DFT results

Crystal	Symmetry	Functional	Result
NiI₃	R3̄	PBEsol+DMFT	largest lasting magnetic moment of any d shell in the paramagnetic regime 0.468 μB; max. d-shell μ_inst 1.088 μB; quasiparticle mass enhancement 1.468
LaTiS3	Pnma	r2SCAN meta-GGA	magnetic moment 0.00 μB/atom